First-principles data

DFT-r2SCAN gives Li3BiO4 (I-42m) a unit cell volume (16 atoms) of 189.7 Å³.